Calculated properties

According to DFT-PBEsol, In2NSb (space group Pmc21) has a unit cell volume of 187.8 Å³ and a number of atoms in the cell of 8.